First-principles data

r2SCAN with HSE06 band edges gives a F vacancy in Na5Pr4Si4O16F (I-4, no. 82) a zero-phonon line energy E_ZPL for capture of a hole by the defect with charge 0 of 4.89 eV, a mean phonon energy of the q → q + 1 hole-capture transition with q = 0 of 49 meV and a PL band maximum ħω_max for radiative capture of a VBM hole in charge state 0 of 3.50 eV.
r2SCAN with HSE06 band edges gives a Sr antisite on the Zn site in Sr2ZnO3 (Pnma, no. 62) a ZPL energy for electron capture by the +1 charge state of 3.71 eV, a lattice relaxation energy for electron capture by the +1 charge state of 0.86 eV, a mean energy of the phonons coupled to electron capture by a center of charge +1 of 45 meV, a lower bound on the Huang–Rhys factor S for electron capture in charge state +1 of 18.9, a classical activation energy for non-radiative electron capture by a centre of charge +1 of 2.36 eV and a peak emission energy Eem for electron capture at charge +1 (if radiative) of 2.85 eV.